r²SCAN gives Ca3 O4 Zn1 in Cm a unit cell volume of 244.2 Å³, a number of formula units Z of 2 and a volume per atom of 15.26 Å³.

PET-MAD-S 1.6+D3(BJ) (machine-learned potential) gives Al3 In1 N4 in Pm a unit cell volume of 91.92 Å³, a number of formula units Z of 1 and a volume per atom of 11.49 Å³.

r²SCAN predicts that MgAg2GeO4 in I-4 has a volume of the unit cell of 219.7 Å³ and a number of atoms in the cell of 16.

PET-OMat-S (machine-learned potential) gives V4In2BO in P-3m1 (remark: doubtful: it relaxed to a cell whose proportions differ from the given one's by over 8%) a unit cell volume of 120.2 Å³ and a number of atoms in the cell of 8.

GGA-PBEsol gives ordered AlP0.5As0.5 in Pmn21 a cell volume (8 atoms) of 173.6 Å³ and a volume per atom of 21.70 Å³.

r²SCAN gives GeSiP2 in R3m a cell volume (hexagonal axes, 12 atoms) of 266.3 Å³.

r2SCAN+D4 predicts that N2S3Cl2 in P21 has a cell volume V (Z = 2) of 299.7 Å³ and a volume per atom of 21.41 Å³.

GGA-PBEsol predicts that Ge2 Si1 Zr1 in P3m1 has a unit-cell volume of 100.2 Å³ and a number of formula units Z of 1.

r2SCAN+SOC gives Au1 La1 Se2 in Pnnm a cell volume of 229.6 Å³ and a number of atoms in the cell of 8.

r2SCAN+U predicts that Co1 F5 Rb1 in P4/m has a cell volume V (7 atoms) of 112.5 Å³.

GGA-PBE gives B1 F4 Li1 in Cmcm (remark: doubtful) a conventional cell volume (24 atoms) of 280.9 Å³.

r²SCAN predicts that Mn1 Rh1 in Pm-3m has a volume of the unit cell of 27.94 Å³ and a number of formula units Z of 1.

rVV10 gives Al2 Hf1 N2 in C2/m a volume of the unit cell (10 atoms) of 117.7 Å³.

LDA gives ordered ZnS0.6Se0.4 in Cm a volume of the conventional unit cell of 398.4 Å³ and a number of atoms in the cell of 20.

MACE-MPA-0 (machine-learned potential) predicts that FePdAgIn in F-43m has a unit cell volume of 269.1 Å³, a number of atoms in the cell of 16 and a volume per atom of 16.82 Å³.

r²SCAN gives NaCaC2N in Cm a volume of the conventional unit cell of 136.3 Å³ and a number of formula units Z of 2.